First-principles data

formula & symmetry & case & theory & remark & result \\
\hline
CsPb2VBr8 & P-1 & - & r2SCAN+U+rVV10 & - & energy separation to the next valence band of the same spin 0.06 eV \\
9R-caesium nickel fluoride & - & - & r2SCAN+U & - & energy above the convex hull 0.0 meV atom⁻¹; ρ 5.09 g/cc \\
monoclinic zirconium(IV) oxide & P2_1/c & (Sr_Zr–Sr_Zr) defect complex & PBE0 & the host may rearrange around Sr_Zr–Sr_Zr(0); the host may rearrange around Sr_Zr–Sr_Zr(-2) & transition level ε(0/-2) measured from the VBM 1.84 eV \\
Pt2B & P63/mmc & - & DFT (r2SCAN) & - & 400–700 nm absorption cross section per volume of a sphere in water in the small-particle limit 19 μm²/μm³; 700–1350 nm absorption cross section per volume of a sphere in water in the small-particle limit 5.7 μm²/μm³ \\
CdZn2PBr3 & Pm & - & r2SCAN+rVV10 & - & ΔHf -0.7 eV/atom \\
LaScMoO6 & P312 & - & DFT (r2SCAN) & - & me* 3.40 m0 \\
BaGeTeO6 & P312 & - & DFT (r2SCAN) & - & highest linear electro-optical (Pockels) coefficient 0.82 pm/V; maximum electro-optic figure of merit n³r 5.04 pm/V; maximum n³r/ε with ε along the applied field 0.47 pm/V \\
ZrNi2B2 & Cmc2_1 & - & DFT (r2SCAN) & - & mean atomic volume 10 Å^3/atom \\